Simulation summary

Task: estimate the r2SCAN meta-GGA result for CuBa2O2Se (P4/mmm) (for T = 300 K).
Answer: phonon frequency below which 50% of the heat is carried for a grain size of 100 nm 79 cm⁻¹ and phonon frequency below which 90% of the heat is carried for a grain size of 100 nm 240 cm⁻¹

Q: What does HSE06 hybrid DFT give for Al2BaSe4(001) (Cccm) (terminated by half a plane of Ba, with Se beneath, from the bulk band edges)?
A: The valence band maximum below the vacuum level is 4.7 eV.

Task: estimate the r2SCAN meta-GGA result for HfInNiSe3 (Cmcm).
Answer: minimum nickel–selenium bond distance d_min 2.38 Å, minimum hafnium–selenium bond distance d_min 2.69 Å and minimum indium–selenium bond distance d_min 3.20 Å

Q: What does r2SCAN meta-GGA give for Cu3Au-type Ir3V (under an applied pressure of 6 GPa)?
A: The electronic density of states near the Fermi level (within about 0.2 eV) is 0.471 states/eV per atom and the average Fermi velocity is 5.304 10⁵ m/s.

Task: estimate the DFT-LDA result for Zn4MgSeTe4 (R3m).
Answer: electron effective mass m* 0.13 m_e

Q: What does HSE03 give for germanium substituting for silicon in NiPtSi (P4/nmm) (1 in every 8 substituted)?
A: The electronic density of states near the Fermi level (within about 0.4 eV) is 0.115 states/eV per atom.

Task: estimate the r²SCAN+rVV10 shifted to the HSE06 gap result for Cd2BaAsP (P3m1).
Answer: computed absorption onset energy minus bandgap 0.12 eV, direct-transition absorption onset at α = 10 × 10⁴ cm⁻¹ 2.18 eV, direct contribution to the absorption coefficient at 589 nm 8.9 per μm and η_max of an ideal 0.5 μm thick solar cell (direct transitions only) 30.2 %

Task: estimate the r2SCAN meta-GGA result for Ta2Ba4O9 (C2/c).
Answer: ⟨V_Bader⟩(Ba) 24.1 Å^3, ⟨V_Bader⟩(Ta) 9.3 Å^3 and ⟨V_Bader⟩(O) 14.9 Å^3

Q: What does r2SCAN meta-GGA give for Zn5Au6Hf (P2/m)?
A: The density of states at the Fermi energy including spin-orbit interaction is 0.27 per eV per atom.

Q: What does r²SCAN+rVV10 give for Bi3Sr (Pm-3m)?
A: The shear modulus μ is 14 GPa and the Young modulus is 39 GPa.

Q: What does DFT (PBEsol) give for α-VSr2O4 (I4/mmm) (+2.4% equibiaxial strain in (100))?
A: The lowest optical phonon frequency at Γ (imaginary shown as negative) is 114.1 cm⁻¹.

Q: What does r²SCAN+rVV10 give for NaTlCaBr4 (Imma)?
A: The ⟨V_Bader⟩(Na) is 10.5 Å^3, the ⟨V_Bader⟩(Tl) is 33.0 Å^3, the ⟨V_Bader⟩(Ca) is 13.9 Å^3 and the ⟨V_Bader⟩(Br) is 43.3 Å^3.

Task: estimate the r²SCAN with HSE06 band edges result for an oxygen vacancy in Bi2TeO6 (P2_1/c) (site multiplicity 4, Wyckoff letter e, coordinates 0.14 0.09 0.22) (remark: further charges may be stable).
Answer: (0/2+) level relative to the valence band maximum 2.18 eV and (0/2+) level's depth below the conduction band minimum 2.73 eV

Task: estimate the r2SCAN meta-GGA result for SrSbF5 (Pbcm).
Answer: average QTAIM charge of Sr 1.76 e, average QTAIM charge of Sb 2.23 e and average QTAIM charge of F -0.80 e

Q: What does HSE06 with spin-orbit coupling give for Th2CsAs2P (P3m1)?
A: The computed electronic band gap is 1.1 eV.

Task: estimate the r²SCAN+rVV10 result for C2/c Cu6Sn5(100) grown on P-4m2 InGaP2(100) [zincblende (110)] (remark: this method failed a lab check: work of separation).
Answer: work per unit area to separate the interface into two free surfaces 1.17 J m⁻²